Simulation summary

RbKPtS2 (Imm2); r2SCAN+rVV10; EFG tensor eigenvalue Vzz for Rb 3.96 ×10²¹ V/m²; asymmetry parameter η of the Rb EFG tensor 0.57; Rb quadrupolar coupling constant CQ (absolute value) 12.8 MHz; highest-frequency Rb NQR line 6.73 MHz; EFG tensor eigenvalue Vzz for K 1.28 ×10²¹ V/m²; asymmetry parameter η of the K EFG tensor 0.97
rhombohedral MgB9N(0001)/rhombohedral LaAlO3(0001); r2SCAN+rVV10 with HSE06 band edges; VBO (MgB9N relative to LaAlO3) 2.49 eV; CBO (MgB9N relative to LaAlO3) -0.40 eV
C6H7ClN2O2 (P-1); r2SCAN+rVV10; hull distance 160 meV per atom; cohesive energy per atom 4.82 eV/atom; calculated density 1.58 g/cm3
TiVGe2Si2 (F222), at the lattice parameters of TiNbGe2Si2; r2SCAN meta-GGA; calculated energy band gap 0.00 eV
Co5Ni (P-62m), (10-10) surface, 14.8 Å thick film; MEAM (force field); surface formation energy 2.04 J/m²
Au7Ga2 (P-62m); r2SCAN meta-GGA; g(EF) 0.23 per eV per atom
ScGa4AlP6 (P3m1); GGA-PBEsol; harmonic mean of the directional hole effective masses 0.332 m_e
La2SbSe (Fd-3m); GGA-PBEsol; V/N 30.4 A^3/atom
Cd2SnHgS2Te2 (Cm); PET-OMat-S (machine-learned potential); bulk modulus B0 29 GPa
LiCmSiO4 (P2_1/c); r2SCAN meta-GGA; V/N 12.7 A^3/atom
YAuZn2Al (Imm2); r2SCAN meta-GGA; N_4d(EF) of Y in states/(eV·Y atom) 0.92; N_5d(EF) of Au in states/(eV·Au atom) 0.085; N_3d(EF) of Zn in states/(eV·Zn atom) 0.012; N_3p(EF) of Al in states/(eV·Al atom) 0.51
L12 NbRh3, (110) surface; r2SCAN meta-GGA; surface formation energy 2.75 J/m²
zirconium(III) nitride (Fm-3m), F_i diffusion, rock-salt; r2SCAN meta-GGA; migration barrier for 3D diffusion 1.77 eV
C6H2Cl4InN2S4 (Cmcm), (010) surface, 2 N termination above 4 S and 2 Cl, from the bulk band edges; r2SCAN+rVV10; surface electron affinity (EA) 5.00 eV
La4Ti3O12 (R-3), Ti 2p3/2 core level; HSE06 hybrid DFT; EB referred to the valence-band maximum (VBM) 454.95 eV
Bi6SeO12 (R-3), interstitial O; r2SCAN with HSE06 band edges; E_ZPL (electron capture, initial charge 0) 1.89 eV; E_rel (e⁻ capture at q = 0) 0.83 eV; mean phonon energy Eph for capture of an electron by the 0 charge state 57 meV; lower bound to the Huang-Rhys S factor for electron capture at a centre in charge state 0 14.6; vertical emission energy for radiative electron capture by the 0 state 1.06 eV
ZrCoAs (Pnma); r2SCAN meta-GGA; modulus of rigidity (G) 95.1 GPa; Young's modulus E 240 GPa; ν 0.26; calculated density 8.27 g/cm3; bulk modulus 168 GPa; elastic anisotropy index Aᵁ 0.15
Mg6CrVO8 (P4/mmm), (001) surface, Mg2O2 termination above MgVO2 and, on the other side, MgCrO2 termination above Mg2O2; r2SCAN meta-GGA; mean specific surface energy 0.75 J/m²; mean surface stress (fxx + fyy)/2 (tension positive) 5.1 N/m
BaGaSnH (P3m1), Sn-on-Ga antisite defect, equilibrated with the crystal's decomposition phases; r2SCAN with HSE06 band edges (remark: further charges may be stable); E_form (EF at midgap) 0.87 eV
CaZnOS (Cmc21); r2SCAN meta-GGA; average on-site force constant of Ca 112 N/m; average on-site force constant of Zn 147 N/m; average on-site force constant of O 177 N/m; average on-site force constant of S 112 N/m
MgFeGa (P4/nmm); r2SCAN meta-GGA; wavelength of the reflectance dip 470 nm; reflectance at the dip 47 %
zinc metasilicate (Pnma); r2SCAN meta-GGA; average electron effective mass 0.34 m_e
IrPdZnSn (I-4m2); r2SCAN meta-GGA; worst-axis resistivity scaling figure of merit ρ0 × λ 17.8 ×10⁻¹⁶ Ω m²
Ge2AsTe6 (C2/c); r2SCAN+rVV10; total magnetic moment per atom 0.00 μ_B/atom